First-principles data

| formula | space group | functional | unit cell volume (hexagonal axes) [Å³] | number of formula units Z |
|---|---|---|---|---|
| SnGeSeTe | R3m | PBEsol | 316.4 | 3 |